r²SCAN+rVV10 gives C2 O4 Sn1 in #15 an energy above the hull (EAH) of 170 meV per atom, a crystal binding energy relative to isolated atoms of 5.59 eV per atom, a calculated density of 3.68 g/cm³ and a SOC-corrected formation energy of -1.256 eV per atom.

PET-OMat-S (machine-learned potential) gives Cd1 Hf1 Sc4 in #123 a volume per atom of 23.4 Å³/atom.